* rhombohedral CSi₉ in R3m: PET-MAD-S 1.6 (machine-learned potential) lowest q = 0 optical phonon frequency ν_opt (minus sign if imaginary) 88.87 cm^-1
* orthorhombic HfPt in Pmma: r²SCAN lowest q = 0 optical phonon frequency ν_opt (minus sign if imaginary) 23.40 cm^-1
* tetragonal LaMnFeGe₂ in I4̄m2, lattice parameters set to LaMnFeSi₂ values: r²SCAN (remark: doubtful: a control may not isolate what it is meant to, or may not be quite as described) lowest q = 0 optical phonon frequency ν_opt (minus sign if imaginary) 78.09 cm^-1
* trigonal InAl₂AsSb₂ in P3m1: HSE lowest q = 0 optical phonon frequency ν_opt (minus sign if imaginary) 41.07 cm^-1
* tetragonal SrPt₂SbGe in P4/nmm: PET-OMAD-S (machine-learned potential) lowest q = 0 optical phonon frequency ν_opt (minus sign if imaginary) -45.26 cm^-1
* cubic LiYAuGa in F4̄3m: GGA-PBEsol lowest q = 0 optical phonon frequency ν_opt (minus sign if imaginary) 124.5 cm^-1, Δn (n_e − n_o) 0.000
* rhombohedral Y₂ZnGeO₆ in R3: LDA lowest q = 0 optical phonon frequency ν_opt (minus sign if imaginary) 152.5 cm^-1
* tetragonal Sr₂CuInO₃S in P4/nmm: r²SCAN lowest q = 0 optical phonon frequency ν_opt (minus sign if imaginary) -32.85 cm^-1
* monoclinic MgLa₂TiO₆ in C2/m: r2SCAN+D3(BJ)-ATM lowest q = 0 optical phonon frequency ν_opt (minus sign if imaginary) 83.88 cm^-1, relative permittivity ε_r (electronic contribution, averaged over directions) 4.855, polarization-averaged long-wavelength refractive index 2.203
* rhombohedral TlPF₆ in R3̄m: r²SCAN lowest q = 0 optical phonon frequency ν_opt (minus sign if imaginary) -41.42 cm^-1
* Sr2RhPt3Si4 in P-4m2: HSE lowest q = 0 optical phonon frequency ν_opt (minus sign if imaginary) 72.67 cm^-1
* monoclinic Sc₂InGaN₄ in C2/m: r²SCAN lowest q = 0 optical phonon frequency ν_opt (minus sign if imaginary) 109.3 cm^-1, lattice thermal conductivity (κ_xx + κ_yy + κ_zz)/3 at 300 K 5.268 W/(m·K), orientation-averaged phonon thermal conductivity at 300 K for isotopically pure material 5.274 W/(m·K)
* tetragonal VGeO₄ in I4̄, uniaxial strain ε = -1% along [001]: HSE lowest q = 0 optical phonon frequency ν_opt (minus sign if imaginary) 130.6 cm^-1
* triclinic AgBi₃S₆ in P1̄: r²SCAN (remark: doubtful: differences from other cells or methods may come from unequal k-meshes, smearings or other settings) lowest q = 0 optical phonon frequency ν_opt (minus sign if imaginary) 31.00 cm^-1
* Heusler FeCo₂Ge, uniaxial strain ∥ [111]: +1.6%, transverse dimensions constant: r²SCAN lowest q = 0 optical phonon frequency ν_opt (minus sign if imaginary) 200.8 cm^-1
* trigonal InGaAs₂ in P3m1, lattice parameters set to InGaSb₂ values: r²SCAN lowest q = 0 optical phonon frequency ν_opt (minus sign if imaginary) 58.10 cm^-1
* rhombohedral Ba₂SrMn₂O₈ in R3̄m, +1.5% (0001) biaxial strain, out-of-plane dimension fixed: r²SCAN lowest q = 0 optical phonon frequency ν_opt (minus sign if imaginary) -53.03 cm^-1
* Bi2ZrO5 in Cmc21: GGA-PBEsol lowest q = 0 optical phonon frequency ν_opt (minus sign if imaginary) 61.60 cm^-1, relative permittivity ε_r (electronic contribution, averaged over directions) 5.386, polarization-averaged long-wavelength refractive index 2.321
* tetragonal ZrTi₂Pd in P4/mmm: GGA-PBEsol lowest q = 0 optical phonon frequency ν_opt (minus sign if imaginary) 118.0 cm^-1, ab-plane electron-phonon resistivity at 300 K 28.30 μΩ-cm, ρ_c (phonon-limited, 300 K) 55.70 μΩ-cm, λ_ep 0.457, electron mean free path at 300 K 3.541 nm
* L12 Ni₃Co: EAM (force field) lowest q = 0 optical phonon frequency ν_opt (minus sign if imaginary) 210.9 cm^-1
* monoclinic Li₂CrOF₅ in Cm, lattice parameters set to Li₂MoOF₅ values: PET-OMat-S (machine-learned potential) lowest q = 0 optical phonon frequency ν_opt (minus sign if imaginary) 128.6 cm^-1
* rhombohedral BaIrNiGa in R3m: HSE lowest q = 0 optical phonon frequency ν_opt (minus sign if imaginary) 48.61 cm^-1
* rhombohedral Au₃VS₃Te in R3m: GGA-PBEsol lowest q = 0 optical phonon frequency ν_opt (minus sign if imaginary) 34.76 cm^-1
* hexagonal V in P6/mmm: PET-MAD-S 1.6 (machine-learned potential) lowest q = 0 optical phonon frequency ν_opt (minus sign if imaginary) -203.3 cm^-1
* rhombohedral In₂Ga₃Sb₅ in R3m: GGA-PBEsol lowest q = 0 optical phonon frequency ν_opt (minus sign if imaginary) 26.90 cm^-1, lattice thermal conductivity (κ_xx + κ_yy + κ_zz)/3 at 300 K 8.851 W/(m·K), κ_L perpendicular to c at 300 K 9.734 W/(m·K), orientation-averaged phonon thermal conductivity at 300 K for isotopically pure material 8.940 W/(m·K)
* CaCd2ZnTe4 in R3m: r²SCAN lowest q = 0 optical phonon frequency ν_opt (minus sign if imaginary) 14.06 cm^-1, relative permittivity ε_r (electronic contribution, averaged over directions) 6.569, polarization-averaged long-wavelength refractive index 2.563
* tetragonal Ni₃Al₂Si in P4/mmm: SevenNet-0 (machine-learned potential) lowest q = 0 optical phonon frequency ν_opt (minus sign if imaginary) 107.9 cm^-1
* orthorhombic SnS₂ in Pnnm, lattice parameters set to PbS₂ values: GGA-PBEsol lowest q = 0 optical phonon frequency ν_opt (minus sign if imaginary) -109.4 cm^-1
* Re5Ga in Cmmm, -3% biaxial strain in the (100) plane: GGA-PBEsol lowest q = 0 optical phonon frequency ν_opt (minus sign if imaginary) 103.4 cm^-1
* trigonal CsKNaSb in P3̄m1, uniaxial strain ε = -4.5% along [112̄0]: PET-OMat-S (machine-learned potential) lowest q = 0 optical phonon frequency ν_opt (minus sign if imaginary) 28.78 cm^-1
* tetragonal V₂CuGa in P4/mmm: HISS lowest q = 0 optical phonon frequency ν_opt (minus sign if imaginary) 204.0 cm^-1
* trigonal Li₃LaBi₂ in P3̄m1: r²SCAN lowest q = 0 optical phonon frequency ν_opt (minus sign if imaginary) 63.35 cm^-1